Calculated properties

Mg2In2Se5 [P-3m1, #164], antisite selenium on the indium sublattice (Se_In) | r2SCAN+rVV10 with HSE06 band edges | unpaired electrons (charge +1) 0.00 | unpaired electrons (charge 0) 1 | unpaired electrons (charge -1) 0.00